Computed values

crystal; symmetry; functional; imaginary part of the interband dielectric function at 0.5 eV; imaginary part of the interband dielectric function at 0.75 eV; imaginary part of the interband dielectric function at 1 eV; imaginary part of the interband dielectric function at 1.25 eV; imaginary part of the interband dielectric function at 1.5 eV; imaginary part of the interband dielectric function at 2 eV
tetragonal Pd₅AuP; P4/mmm, tetragonal; r2SCAN; 50; 45; 32; 25; 22; 17
monoclinic Ag₃Sc₂GeSe₆; C2/m, monoclinic; r2SCAN; 5.7; 9.2; 7.1; 5.5; 4.1; 5.8